DFT results

Hf3Ti2TaN6 in P-6m2 was studied in DFT (r2SCAN), where its volume of the unit cell (12 atoms) equals 129.0 Å³ and its volume per atom equals 10.75 Å³.
Within PET-OMat-S (machine-learned potential), VPbO4 in Cmmm (remark: not the ground state) is found to have a unit cell volume of 148.6 Å³, a number of formula units Z of 2 and a volume per atom of 12.38 Å³.
monoclinic hafnium tungstate in No. 15 was studied in DFT (r2SCAN), where its cell volume (44 atoms) equals 575.1 Å³ and its volume per atom equals 13.07 Å³.
rutile magnesium fluoride in No. 136 was studied in DFT (PBEsol), where its volume of the unit cell equals 65.36 Å³ and its number of formula units Z equals 2.
Within DFT (r2SCAN), rhombohedral intermetallic Ba2LaPt3Sn3 in No. 155 is found to have a conventional cell volume (hexagonal axes) of 756.4 Å³ and a number of formula units Z of 3.
Within DFT (r2SCAN), monoclinic SrBON in No. 14 is found to have a unit cell volume (48 atoms) of 613.0 Å³.
Within DFT (r2SCAN), hexagonal intermetallic Sc5Pd3 in No. 193 is found to have a unit-cell volume (Z = 2) of 314.4 Å³.
orthorhombic lanthanum yttrium gallium oxide La2YGaO6 in No. 36 was studied in DFT (r2SCAN), where its unit cell volume (40 atoms) equals 598.0 Å³.
TiNbSn2As2 in P4mm was studied in DFT-LDA, where its unit cell volume equals 114.7 Å³, its number of atoms in the cell equals 6 and its volume per atom equals 19.11 Å³.
tetragonal intermetallic TiAgAl2 in No. 123 was studied in DFT-LDA, where its volume of the unit cell equals 61.09 Å³ and its number of formula units Z equals 1.
Within SevenNet-0 (machine-learned potential), tetragonal intermetallic Y3Au2In in No. 123 is found to have a volume of the conventional unit cell (6 atoms) of 149.1 Å³.
monoclinic GaBAl4N6 in No. 8 was studied in PET-OMAD-S (machine-learned potential), where its unit cell volume equals 234.5 Å³ and its number of formula units Z equals 2.